Formula	Space group	Method	ion-clamped dielectric constant	ε_ion	Refractive index n	Birefringence δ	Normal-incidence reflectivity from ε∞	αe [Å³ per formula unit]
Bi2O2S3Sr2	#12	r2SCAN	7.03	43.6	2.65	0.858	0.204	32.8